triclinic Na6Ca3Mn(CO3)6F2 (P1, #1) was studied in r2SCAN+U, where its unit cell volume equals 430.9 Å³ and its number of formula units Z equals 1.
orthorhombic CdZnO2 (Pmn2_1, #31) was studied in SevenNet-l3i5 (machine-learned potential), where its unit cell volume equals 116.0 Å³ and its number of formula units Z equals 2.
triclinic LiCN4H2O (P-1, #2) was studied in HSE06+D3, where its unit cell volume (Z = 2) equals 178.3 Å³.
Within r2SCAN+U, monoclinic Mn9Fe4O24 (Cm, #8) is found to have a unit cell volume (74 atoms) of 821.4 Å³ and a volume per atom of 11.10 Å³.
FeCoO3 (R-3) was studied in PET-OMat-S (machine-learned potential), where its unit cell volume (hexagonal axes) equals 287.6 Å³ and its number of formula units Z equals 6.
trigonal AuNiSn2 (P3m1, #156) was studied in SevenNet-l3i5 (machine-learned potential), where its unit cell volume (Z = 3) equals 243.6 Å³ and its volume per atom equals 20.30 Å³.
La3Cd2Hg (P-3m1) was studied in DFT (PBEsol), where its unit cell volume equals 171.5 Å³ and its number of atoms in the cell equals 6.
hexagonal V2AsSe (P-6m2, #187) was studied in r2SCAN+rVV10, where its unit cell volume equals 69.24 Å³, its number of atoms in the cell equals 4 and its volume per atom equals 17.31 Å³.
zinc-blende InSb (F-43m) was studied in RPBE, where its unit cell volume (Z = 4) equals 303.0 Å³.
monoclinic GaAl5P5N (Cm, #8) was studied in PET-OMat-S (machine-learned potential), where its unit cell volume (24 atoms) equals 452.7 Å³.
hexagonal barium monotelluride (P6_3/mmc, #194) was studied in DFT-LDA, where its unit cell volume (Z = 2) equals 161.6 Å³.
tetragonal Mn2IrPtSn2 (P-4m2, #115) was studied in r2SCAN+rVV10, where its unit cell volume (Z = 1) equals 116.8 Å³ and its volume per atom equals 19.47 Å³.